crystal	symmetry	method	result
B4 C2 S1 Se1	I-4, no. 82	LAK	unit-cell volume 151.5 Å³; number of atoms in the cell 16; volume per atom 9.472 Å³
Ru2PS2Br	P21	LDA	cell volume V 185.8 Å³; number of formula units Z 2
F3 N3 Sb4	C2/m, no. 12	PBEsol	unit cell volume (20 atoms) 302.7 Å³
rock-salt ZrN	Fm-3m	PBEsol	conventional cell volume (8 atoms) 94.31 Å³
Ag3 Al1 Mg1	P2₁/c, no. 14	r2SCAN	unit cell volume (20 atoms) 340.0 Å³
Mo1 Si1 Ti1	P3m1, no. 156	PET-OMat-S (machine-learned potential)	unit-cell volume (3 atoms) 48.37 Å³
Ga3 O12 Sc3 W1	R3, no. 146	r2SCAN	unit cell volume (hexagonal axes) 621.3 Å³; number of atoms in the cell 57
Cd1 Pb2 Sn1 Te4	R3m, no. 160	MACE-MPA-0 (machine-learned potential)	volume of the unit cell (hexagonal axes) 792.0 Å³; number of formula units Z 3; volume per atom 33.00 Å³
La2NiBeI	P-6m2	r2SCAN+rVV10	cell volume V (5 atoms) 127.2 Å³
Pt8Si2B	C2/m	r2SCAN	unit cell volume 333.1 Å³; number of atoms in the cell 22
Ge3 Mo1 Si1 Ti1	C2, no. 5	PET-MAD-S 1.6 (machine-learned potential)	volume of the conventional unit cell 177.5 Å³; number of atoms in the cell 12
Ag2 Ga2 Se3 Te1	C2, no. 5	HSE06+D3	volume of the conventional unit cell 403.4 Å³; number of formula units Z 2; volume per atom 25.21 Å³
H3 Mn1 Rh2	Cmmm, no. 65	r2SCAN	unit cell volume 195.4 Å³; number of atoms in the cell 24
Al1 Zn3	P-6m2, no. 187	r2SCAN	cell volume (Z = 1) 59.80 Å³
Fe7 Si1	I4/mmm, no. 139	LDA	volume of the unit cell (Z = 2) 165.0 Å³
O6 Sn1 Sr2 Zr1	Pmm2, no. 25	PBEsol	cell volume (10 atoms) 137.9 Å³
Eu1 N1 Nb1 O2	Pmc2₁, no. 26	r2SCAN	cell volume 131.1 Å³; number of formula units Z 2
Pt5 Rh1 Zr2	Pbam, no. 55	r2SCAN	cell volume 256.6 Å³; number of formula units Z 2; volume per atom 16.04 Å³
Be2 S3 Zn1	Fdd2, no. 43	r2SCAN	unit-cell volume (Z = 16) 1541 Å³
H6 Ir1 Na1 Pb1	P3m1, no. 156	PET-OMAD-S (machine-learned potential)	unit cell volume (9 atoms) 101.2 Å³
C1 Ga3 N1 P2 Si1	Pm, no. 6	MACE-MPA-0 (machine-learned potential)	unit cell volume (Z = 1) 121.0 Å³; volume per atom 15.13 Å³
Ga2GeTe	I-42d	r2SCAN+rVV10	conventional cell volume 418.4 Å³; number of atoms in the cell 16
Ag1 F4 Rh1	Cmmm, no. 65	r2SCAN	conventional cell volume (Z = 2) 176.6 Å³; volume per atom 14.72 Å³
Ca1 Ir2 O5	Pm, no. 6	r2SCAN	conventional cell volume (Z = 8) 723.2 Å³